K3PaBr6 (P2_1/c) by r2SCAN+rVV10 -> magnetic moment at the Pa site 1.77 Bohr magnetons
LiNb4O5 (Pmmn), no spin by DFT-r2SCAN -> volume per atom 11.0 Å^3/atom
Zr6MnCu (I4/mmm) by r2SCAN with spin–orbit coupling -> spin magnetisation 0.16 T
Ba2BiAlO6 (Fm-3m) by QSGW -> QSGW direct band gap 2.72 eV